At the HSE06 hybrid DFT level, the (11-1) face of kyawthuite (bismuth antimonate) (top layer O, then Bi and O, from the bulk band edges) shows an E_vac − E_VBM of 7.25 eV.

According to r2SCAN meta-GGA, Sc3P2S (Immm) has a ΔH_f of -1.90 eV per atom.